Simulation summary

At the HSE06 hybrid DFT level, CaSb (No. 194) shows a cell volume of 130.5 Å³, a number of atoms in the cell of 4 and a volume per atom of 32.63 Å³.
According to r2SCAN meta-GGA, Au6RhTi2 (No. 12) has a volume of the conventional unit cell (18 atoms) of 298.1 Å³.
At the r2SCAN+U level, V2KO4 (No. 59) shows a cell volume of 380.0 Å³, a number of atoms in the cell of 28 and a volume per atom of 13.57 Å³.
According to r2SCAN meta-GGA, Ir3PtSc4 (No. 139) has a unit-cell volume of 269.6 Å³ and a number of atoms in the cell of 16.